We ran rVV10 on ScBrCl2 (P1, no. 1) and found that its unit cell volume is 218.8 Å³ and its number of atoms in the cell is 8. We ran PET-MAD-S 1.6 (machine-learned potential) on SrPt2 (Fd-3m) and found that its unit cell volume is 479.0 Å³ and its number of atoms in the cell is 24. When Ti4SnTe (I4mm, no. 107) is calculated with r²SCAN+rVV10, the unit cell volume (Z = 2) is 228.1 Å³ and the volume per atom is 19.01 Å³. We ran DFT (r2SCAN) on CsKBiF6 (P3m1) and found that its unit cell volume (Z = 1) is 164.7 Å³. When CoZrP2 (P4/nmm, no. 129) is calculated with SevenNet-0 (machine-learned potential), the unit cell volume (8 atoms) is 115.7 Å³. We ran DFT (r2SCAN) on NiCuZnGa (F-43m, no. 216) and found that its unit cell volume is 195.2 Å³, its number of formula units Z is 4 and its volume per atom is 12.20 Å³. We ran DFT-PBE on ordered RuGe0.5Si0.5 (P21, no. 4) and found that its unit cell volume (8 atoms) is 111.7 Å³. When CaMg4Ir (Pmma) is calculated with DFT (r2SCAN), the unit cell volume is 277.1 Å³ and the number of formula units Z is 2. We ran hybrid DFT (HSE06) on MgY2O4 (Fd-3m, no. 227) and found that its unit cell volume (Z = 8) is 799.1 Å³ and its volume per atom is 14.27 Å³. We ran DFT (r2SCAN) on Mg3RhAl3Si2 (P-62m, no. 189) and found that its unit cell volume is 152.5 Å³, its number of formula units Z is 1 and its volume per atom is 16.94 Å³. We ran r²SCAN+rVV10 on Rb3Y2AcSe6 (C2/m, no. 12) and found that its unit cell volume (24 atoms) is 770.2 Å³. We ran DFT (LDA) on Pt2S2SeTe (Cm, no. 8) and found that its unit cell volume is 227.5 Å³ and its number of formula units Z is 2. We ran DFT-PBEsol on ZrNi3B (Pm-3m) and found that its unit cell volume (5 atoms) is 58.94 Å³. We ran hybrid DFT (HSE06) on Zn7S6Te (Imm2, no. 44) and found that its unit cell volume is 590.7 Å³ and its number of atoms in the cell is 28. When ε-tellurium tetraiodide is calculated with BEEF-vdW, the unit cell volume is 4041 Å³ and the number of formula units Z is 16. When CsAlSiO4 (P31c, no. 159) is calculated with DFT (r2SCAN), the unit cell volume is 226.7 Å³ and the number of formula units Z is 2. We ran PET-MAD-S 1.6 (machine-learned potential) on WMo2N3 (Cm, no. 8) and found that its unit cell volume (24 atoms) is 239.7 Å³. When BiInO2 (Cmcm) is calculated with r²SCAN+rVV10, the unit cell volume is 278.4 Å³ and the number of atoms in the cell is 16. We ran SCAN on W2SiGe3 (Amm2, no. 38) and found that its unit cell volume is 173.1 Å³ and its number of formula units Z is 2. When ordered In0.5Al0.5P0.5Sb0.5 (R3m, no. 160) is calculated with DFT-PBEsol, the unit cell volume (hexagonal axes, 24 atoms) is 646.1 Å³. When Er2NiS (R-3m, no. 166) is calculated with DFT (r2SCAN), the unit cell volume (hexagonal axes, Z = 3) is 248.0 Å³. When CsSbAsF7 (P-1, no. 2) is calculated with DFT (r2SCAN), the unit cell volume is 388.4 Å³ and the number of formula units Z is 2. We ran DFT-PBEsol on BeZnSe2 (Pm, no. 6) (remark: doubtful: it relaxed to a cell whose proportions differ from the given one's by over 8%) and found that its unit cell volume is 78.24 Å³, its number of atoms in the cell is 4 and its volume per atom is 19.56 Å³. We ran PET-OMAD-S (machine-learned potential) on SnCd3SeTe3 (R3m) and found that its unit cell volume (hexagonal axes) is 638.7 Å³, its number of formula units Z is 3 and its volume per atom is 26.61 Å³. We ran hybrid DFT (HSE06) on CsTlSnCl5Br (Imm2, no. 44) and found that its unit cell volume is 597.8 Å³ and its number of formula units Z is 2. We ran DFT (r2SCAN) on rock-salt TmAs (Fm-3m) and found that its unit cell volume (Z = 4) is 187.0 Å³ and its volume per atom is 23.37 Å³. We ran DFT (r2SCAN) on Ti3CTe (Cmcm) and found that its unit cell volume (Z = 4) is 307.0 Å³. We ran hybrid DFT (HSE06) on Pb4SnS3Te2 (Imm2, no. 44) and found that its unit cell volume is 595.9 Å³, its number of atoms in the cell is 20 and its volume per atom is 29.80 Å³. We ran PET-OMat-S (machine-learned potential) on LaAuZn2Ge (I4mm, no. 107) and found that its unit cell volume (Z = 2) is 206.0 Å³. When CH3NH3TlGe2Cl6 (P1, no. 1) is calculated with r²SCAN+rVV10, the unit cell volume (17 atoms) is 318.1 Å³ and the volume per atom is 18.71 Å³. We ran DFT (r2SCAN) on NdFeNi3B (Cmmm) and found that its unit cell volume is 312.0 Å³, its number of formula units Z is 4 and its volume per atom is 13.00 Å³. We ran MACE-MPA-0 (machine-learned potential) on B1 indium arsenide and found that its unit cell volume (Z = 4) is 187.2 Å³ and its volume per atom is 23.40 Å³.